Computed values

ClNdTe [P4/nmm, No. 129] (at 300 K) was studied in r2SCAN+rVV10, where its cubic forces at classical thermal displacements percent of harmonic equals 16, its four phonon percent of heat carrying phonons scattering equals 7 and its tunnelling percent of conductivity equals 3.